Calculated properties

SrCaRuH6 (F-43m) by r2SCAN -> net moment 0.00 μB per formula unit
VSe2 (P63mc) by rev-vdW-DF2 (remark: another spin order may be lower) -> magnetic moment 0.83 μB per formula unit
Pt4PbSb3 (Imm2) by r2SCAN -> total spin moment per formula unit 0.00 μB
Tl2Ba2PbCu2O8 (I4/mmm) by r2SCAN -> magnetic moment per formula unit 0.00 μB
Li2LaAs2 (P-3m1) by r2SCAN -> total spin moment 0.00 μB/formula unit
Mo2RuAl4B2 (Pmmn) by r2SCAN -> magnetic moment per formula unit 0.00 μB
Ag4RuO5 (R-3m) by r2SCAN -> net magnetic moment 0.00 μB/formula unit
Tl2PdF4 (P4/mmm) by r2SCAN -> total spin moment 0.00 μB/formula unit
Rb3Cr4O12 (R3) by r2SCAN+U -> total magnetic moment per formula unit 0.00 μB
NaTaO2(TeO3) (C2/m) by r2SCAN -> magnetic moment 0.00 μB per formula unit
Tl3In2F7 (P312) by optB86b-vdW -> magnetic moment per formula unit 0.00 μB
BaMg2O3 (P-3m1) by r2SCAN -> net magnetic moment 0.00 μB/formula unit
NbCoNiSi2 (F222) by r2SCAN (remark: another spin order may be lower) -> net magnetic moment 1.05 μB/formula unit
Na5Br4Cl (R-3m) by r2SCAN -> net magnetic moment per formula unit 0.00 μB
CsBaVS4 (P21/m) by PBE -> magnetic moment per formula unit 0.00 μB
C6H6Cl6FeO9Ru2 (P-1) by vdW-DF-cx -> net magnetic moment 4.00 μB/formula unit
Pt2GaI5Cl2 (I41) by r2SCAN+D4 -> net magnetic moment 0.00 μB/formula unit
Mg3CdO4 (Cm) by r2SCAN -> net moment 0.00 μB per formula unit
ZnAl2O4 spinel (Fd-3m) by r2SCAN -> magnetic moment 0.00 μB/formula unit
Pd4Cu3Hg8 (I4/mmm) by r2SCAN -> total magnetic moment 0.00 μB per formula unit
Y7IrSe5 (Cmc21) by r2SCAN+rVV10 -> magnetic moment per formula unit 0.42 μB
Rb5O2F (Cmcm) by r2SCAN -> net magnetic moment per formula unit 0.00 μB
MgTi3Zn4 (Pmmm) by r2SCAN -> magnetic moment per formula unit 0.00 μB
ScTi8Nb8Sb7O48 (P1) by r2SCANh -> net moment 0.00 μB/formula unit